## wurtzite CdSe
r2SCAN meta-GGA results
mean static permittivity: 9.6
mean polar phonon: 26 meV
mean phonon: 15 meV
experiment: static permittivity 10 (300 K)

## Sm3AlC (Pm-3m)
r2SCAN meta-GGA results
mean Bader basin volume (Sm): 21.7 Å³
mean Bader basin volume (Al): 43.3 Å³
mean Bader basin volume (C): 17.7 Å³

## FeWO₄Cl (No. 129)
r2SCAN+U+rVV10 results
bulk modulus: 46 GPa

## Au2HgSiSe4 (Pmn21)
r2SCANh results
calculated band gap: 1.34 eV

## Ca₂BeN₂(100) slab (No. 139), 7.0 Å thick film
DFT (PBEsol) results
surface energy: 1.44 J/m²

## Sc₃RhPd₂Ga₃ (No. 189)
r2SCAN meta-GGA results
nearest neighbours (Rh–Ga): 2.60 Å
nearest neighbours (Pd–Ga): 2.67 Å
nearest neighbours (Sc–Pd): 2.80 Å

## LiBeP (No. 129)
r2SCAN+SOC results
undoped conductivity over relaxation time (900 K): 0.00092 ×10¹⁸ per Ω m s

## Cu₂MgSiS₄ (No. 31), Cu vacancy (V_Cu), growth conditions giving the lowest defect formation energy
r2SCAN with HSE06 band edges results
formation energy with Fermi level at valence band top (charge 0): 1.35 eV
formation energy with Fermi level at valence band top (charge -1): 1.56 eV

## 2H-MoS2 (P63/mmc), Pt on Mo's site
r2SCAN+rVV10 with HSE06 band edges results
zero phonon line (electron capture at charge 0): 0.75 eV
relaxation energy (electron capture at charge 0): 0.15 eV
mean phonon energy (electron capture at charge 0): 24 meV
lower bound on the Huang Rhys factor (electron capture at charge 0): 6.1
classical barrier to nonradiative capture (electron capture at charge 0): 0.62 eV
emission peak if radiative (electron capture at charge 0): 0.61 eV

## TiCuAs₂ (No. 129)
r2SCAN meta-GGA results
reflectance (450 nm): 51 %
reflectance (550 nm): 54 %
reflectance (633 nm): 58 %
reflectance (650 nm): 59 %

## Cd₂SiTe₄ (No. 7)
r2SCAN+rVV10 results
formation energy: -0.33 eV per atom

## Li₃CrO₄Cl (No. 129)
r2SCAN shifted to the HSE06 gap results
onset of direct absorption at 1 per μm: 4.23 eV
calculated onset above band gap: 0.25 eV
onset of direct absorption at 10 per μm: 4.38 eV
direct absorption at 589 nm: 0.00 per μm
efficiency of an ideal solar cell 0.5 μm thick by direct absorption: 0.0 %

## Hf₃Ti₂PbB₈ (No. 187)
r2SCAN meta-GGA results
formation energy: -0.92 eV per atom

## CdGeN₂ (No. 122), Cd vacancy (V_Cd), chemical potentials set by the host's decomposition products
r2SCAN with HSE06 band edges results
formation energy with Fermi level at valence band top (charge +4): 2.65 eV
formation energy with Fermi level at valence band top (charge +2): 3.14 eV
formation energy with Fermi level at valence band top (charge -1): 5.31 eV
formation energy with Fermi level at valence band top (charge -2): 6.52 eV

## P63mc AlN(0001)B on P-3m1 SrMg2N2(0001), fit 2
r2SCAN+rVV10 results
work of separation: 3.56 J/m²
shortest distance across: 1.89 Å
interface dipole: 5.25 eV

## ordered MgBr₀.₅Cl₁.₅ (No. 166)
r2SCAN+rVV10 results
formation energy: -2.10 eV per atom

## CuPdTeO6 (C2/c)
r2SCAN+U results
field gradient Vzz (Cu): 23.9 ×10²¹ V/m²
field gradient's asymmetry (Cu): 0.39
quadrupole coupling size (Cu): 127 MHz
highest NQR line (Cu): 65.2 MHz
field gradient Vzz (Te): -6.49 ×10²¹ V/m²
field gradient's asymmetry (Te): 0.94

## Pb₂B₂S₅ (No. 92)
r2SCAN meta-GGA results
mean Bader basin volume (Pb): 24.9 Å³
mean Bader basin volume (B): 3.6 Å³
mean Bader basin volume (S): 25.4 Å³

## C₆HCl₂N₃O₆ (No. 5), at a pressure of 1.5 GPa
rVV10 results
remark: doubtful
mean electron effective mass: 4.86 electron masses

## spinel Ni₂GeO₄
AM05 results
net magnetic moment: 0.57 μB per atom

## ordered Sr₀.₅Ca₀.₅Y₂S₄ (No. 160)
HSE06 hybrid DFT results
calculated least direct gap: 3.51 eV
calculated band gap with spin-orbit coupling: 3.46 eV

## MoFe₃Ir₁₂ (No. 123)
r2SCAN meta-GGA results
net magnetic moment: 0.00 μB per atom

## CuPdO₂ (No. 47)
r2SCAN+U results
reflectance (450 nm): 24 %
reflectance (550 nm): 34 %
reflectance (633 nm): 35 %
reflectance (650 nm): 35 %

## ZrTaGe₂Sb₂ (No. 99)
r2SCAN meta-GGA results
colour CIELAB (L*): 77
colour CIELAB (a*): 0.00
colour CIELAB (b*): -3
colour CIELAB (C*): 3